Computed values

Na$_{4}$BaPd$_{3}$F$_{12}$ in #204 | r2SCAN | energy above the ground-state hull 12 meV atom⁻¹ | E$_{coh}$ 3.93 eV atom⁻¹ | crystallographic density D$_{x}$ 4.74 g cm⁻³
NaCoZnH$_{6}$ in #149 | r2SCAN | energy above the ground-state hull 0.0 meV atom⁻¹ | E$_{coh}$ 2.50 eV atom⁻¹ | crystallographic density D$_{x}$ 3.12 g cm⁻³
Fe$_{2}$TiCl$_{8}$ in #12 | r²SCAN+U+rVV10 | energy above the ground-state hull 131 meV atom⁻¹ | crystallographic density D$_{x}$ 2.67 g cm⁻³
Ra$_{2}$Cd$_{2}$P$_{3}$ in #12 | r²SCAN+rVV10 | energy above the ground-state hull 3 meV atom⁻¹ | E$_{coh}$ 3.19 eV atom⁻¹ | crystallographic density D$_{x}$ 6.48 g cm⁻³ | formation energy with SOC -0.812 eV atom⁻¹
Cs$_{2}$LiHgBr$_{5}$ in #36 | r²SCAN+rVV10 | energy above the ground-state hull 29 meV atom⁻¹ | E$_{coh}$ 2.73 eV atom⁻¹ | crystallographic density D$_{x}$ 4.53 g cm⁻³ | formation energy with SOC -1.471 eV atom⁻¹
TlAgCeCl$_{6}$ in #163 | r²SCAN+rVV10 | energy above the ground-state hull 47 meV atom⁻¹ | E$_{coh}$ 3.65 eV atom⁻¹ | crystallographic density D$_{x}$ 3.99 g cm⁻³ | formation energy with SOC -1.664 eV atom⁻¹
PmP$_{3}$O$_{9}$ in #9 | r2SCAN (remark: 4f levels left out) | energy above the ground-state hull 24 meV atom⁻¹ | crystallographic density D$_{x}$ 3.15 g cm⁻³
Dy2K3Se6Tm in C2/m | r²SCAN+rVV10 (remark: 4f levels left out) | energy above the ground-state hull 0.0 meV atom⁻¹ | crystallographic density D$_{x}$ 5.34 g cm⁻³
BaCuPS$_{4}$ in #82 | r²SCAN+rVV10 | energy above the ground-state hull 128 meV atom⁻¹ | E$_{coh}$ 4.13 eV atom⁻¹ | crystallographic density D$_{x}$ 3.33 g cm⁻³
Cs3TaTe4 in I-43m | r²SCAN+rVV10 | energy above the ground-state hull 62 meV atom⁻¹ | E$_{coh}$ 3.57 eV atom⁻¹ | crystallographic density D$_{x}$ 4.84 g cm⁻³ | formation energy with SOC -0.979 eV atom⁻¹
CuHg$_{2}$NiF$_{8}$ in #2 | r²SCAN+U | energy above the ground-state hull 53 meV atom⁻¹ | crystallographic density D$_{x}$ 7.12 g cm⁻³ | formation energy with SOC -1.797 eV atom⁻¹
Na2PbBr4 in Cmmm | r²SCAN+rVV10 | energy above the ground-state hull 25 meV atom⁻¹ | E$_{coh}$ 3.07 eV atom⁻¹ | crystallographic density D$_{x}$ 4.49 g cm⁻³ | formation energy with SOC -1.414 eV atom⁻¹